Computed values

Compound & Symmetry & System & Method & Remark & Result \\
\hline
RbK2CdH5 & I4/mcm & - & r2SCAN & - & average electron effective mass 0.65 m_0 \\
amorphous Al$_{2}$O$_{3}$ with a crystalline TaTi metal gate, with 2 interfacial O atoms per nm² & - & - & r²SCAN with HSE06 band edges & a learned potential made the glass; doubtful & Schottky barrier height for holes 4.437 eV \\
Cu3PSe4 & I-42m & Zn on Cu's site, site 4d at 0 0.5 0.25, in the growth that favours it most & r²SCAN with HSE06 band edges & further charges may be stable & defect formation energy with E$_{F}$ halfway between the VBM and CBM 0.73 eV \\
Cu2InAlTeS3 & P1 & - & r²SCAN's bands fitted to HSE06's (with spin-orbit coupling) & - & energy gap E$_{g}$ of the band structure used, at the HSE06+SOC level 1.66 eV \\
Hf$_{3}$NbMn$_{8}$ & P3m1 & - & r2SCAN & - & Hf 5d partial density of states at the Fermi level per eV per Hf atom 0.45; Nb 4d partial density of states at the Fermi level per eV per Nb atom 0.70; Mn 3d partial density of states at the Fermi level per eV per Mn atom 0.36 \\
HfS$_{2}$ monolayer in contact with Ti$_{3}$C$_{2}$Cl$_{2}$ & - & - & r²SCAN+rVV10 with HSE06 band edges & this method failed a lab check: a barrier's change between two contacts, against spectra & Schottky barrier height for electrons 0.252 eV; Schottky barrier height for holes 1.801 eV \\
rock-salt TbSb & - & p-type transport & HSE06 & - & Seebeck coefficient α for a doping density of 1e+18/cm³ at 300 K -4 μV K⁻¹; Seebeck coefficient α for a doping density of 1e+19/cm³ at 300 K -4 μV K⁻¹; Seebeck coefficient α for a doping density of 1e+20/cm³ at 300 K -4 μV K⁻¹; Seebeck coefficient α for a doping density of 1e+21/cm³ at 300 K 4 μV K⁻¹ \\
Ca3TeS2 & P-3m1 & at 600 K & r²SCAN+rVV10 & - & 50% thermal conductivity accumulation frequency at 100 nm grain size 89 cm⁻¹; 90% thermal conductivity accumulation frequency at 100 nm grain size 186 cm⁻¹ \\
CdS$_{1-x}$Se$_{x}$ (x = 0.886) & P6$_{3}$mc & random solid solution & r²SCAN+rVV10 & - & cell volume per atom 28.0 Å³/atom \\
Ba2SnTe3 & P-3m1 & - & r²SCAN+rVV10 & - & average electron effective mass 0.36 m_0 \\
YAuIn$_{2}$ & Cmcm & - & r2SCAN & - & calculated band gap with SOC 0.00 eV \\
Ga3Al2N2P3 & I-4m2 & - & r2SCAN & - & calculated lowest direct bandgap 0.376 eV \\
Hg(HF2)2 & Fddd & - & HSE06 & - & calculated direct band gap 4.89 eV; calculated band gap with SOC 4.52 eV; calculated E$_{g}$^dir (with SOC) 4.60 eV \\
C10H12CoNO7P & P-1 & - & r²SCAN+rVV10 & - & zz component of the N electric-field-gradient tensor in its principal axis system -7.09 ×10²¹ V/m²; electric field gradient asymmetry η at the nitrogen nucleus 0.16; N quadrupolar coupling constant C$_{Q}$ (absolute value) 3.50 MHz; max. NQR freq. (N) 2.77 MHz; zz component of the Co electric-field-gradient tensor in its principal axis system 9.79 ×10²¹ V/m²; electric field gradient asymmetry η at the cobalt nucleus 0.61 \\
ZnAl$_{2}$SiAs$_{4}$ & P-42m & temperature: 300 & Boltzmann equation in PET-MAD, on a structure that the potential relaxed and DFT didn't & - & average phonon thermal conductivity at 300 K from Boltzmann transport with an ML potential 36.83 W m-1 K-1; largest principal value of the lattice thermal conductivity tensor at 300 K (machine learning interatomic potential, phonon BTE) 38.07 W m-1 K-1; lattice thermal conductivity along the least conductive direction at 300 K (BTE, machine-learned potential) 36.21 W m-1 K-1; anisotropy factor κ$_{lat}$(max)/κ$_{lat}$(min) at T = 300 K from the BTE with MLIP force constants 1.05; Tr(κ$_{L}$)/3 of the isotope-pure crystal at 300 K from the phonon Boltzmann equation with an ML interatomic potential 38.42 W m-1 K-1; average fractional linewidth Γ/ω at T = 300 K from the phonon BTE with an ML potential 0.40 % \\
C$_{11}$H$_{14}$O$_{3}$S$_{2}$ & P2$_{1}$ & - & r²SCAN+rVV10 & - & avg. Bader vol. (C) 10.2 Å³; avg. Bader vol. (H) 6.4 Å³; avg. Bader vol. (O) 18.7 Å³; avg. Bader vol. (S) 16.5 Å³ \\